{"compound": "SrPdIn2", "space_group": "Cmcm, no. 63", "method": "G0W0@r²SCAN", "inelastic lifetime τ of 2 eV electrons in the G0W0 approximation [fs]": 9.2, "hot-electron inelastic mean free path at 2 eV calculated with G0W0 [nm]": 4.3, "hot-electron inelastic mean free path at 5 eV calculated with G0W0 [nm]": 0.9, "τh at 2 eV (G₀W₀) [fs]": 6.9, "hole IMFP at 2 eV (G0W0) [nm]": 3.0}